First-principles data

When monoclinic Ni$_3$RuGeSi$_3$ (Pm, no. 6) is calculated with BLYP, the volume of the conventional unit cell is 111.2 Å³ and the number of formula units Z is 1. We ran PBEsol on monoclinic GaAl$_2$Au$_3$Te$_6$ (Cm, no. 8) and found that its unit-cell volume is 724.7 Å³ and its number of formula units Z is 2. We ran LDA on monoclinic AuPt$_4$ (C2/m, no. 12) and found that its volume of the unit cell is 151.3 Å³ and its number of formula units Z is 2. We ran r²SCAN on orthorhombic RbCsSi$_2$Te$_4$ (Fmm2, no. 42) and found that its conventional cell volume is 2816 Å³ and its number of formula units Z is 8. When orthorhombic MoNbTe$_4$ (Amm2, no. 38) is calculated with r2SCAN+rVV10, the unit cell volume is 317.6 Å³, the number of formula units Z is 2 and the volume per atom is 26.46 Å³. We ran optB88-vdW on hexagonal MoW$_3$Te$_8$ (P-6m2, no. 187) and found that its cell volume is 328.3 Å³ and its number of formula units Z is 1. When orthorhombic IrVHf$_2$O$_8$ (Cmm2, no. 35) is calculated with PBEsol, the cell volume is 270.5 Å³ and the number of atoms in the cell is 24. When CsTa8Te12 (P-1) is calculated with r2SCAN+rVV10, the unit cell volume is 681.5 Å³ and the number of atoms in the cell is 21.